Compound; Symmetry; Functional; Result
Cs₂HfMgBr₆; P3̄m1, #164; RPBE; cell volume (10 atoms) 367.3 Å³
ZnSn(BO₃)₂; R3̄, #148; r²SCAN; "cell volume V (hexagonal axes) 288.9 Å³; number of formula units Z 3; volume per atom 9.630 Å³"
MnFeRe2O8; P-1; r²SCAN+U; "unit cell volume (Z = 2) 271.0 Å³; volume per atom 11.29 Å³"
β-LiAl; Fd-3m; PBE; conventional cell volume (Z = 8) 258.0 Å³
NbTa2MoB4; Amm2; LDA; "unit cell volume 170.5 Å³; number of atoms in the cell 16; volume per atom 10.66 Å³"
Ba2MgHgAs4; I-4m2; PET-MAD-S 1.6 (machine-learned potential); "unit-cell volume 431.4 Å³; number of formula units Z 2; volume per atom 26.96 Å³"
MgH2P2O5; Ama2; PBE; cell volume (40 atoms) 1081 Å³
Ca2B2O5; P21/c; r²SCAN; "cell volume V 432.4 Å³; number of atoms in the cell 36"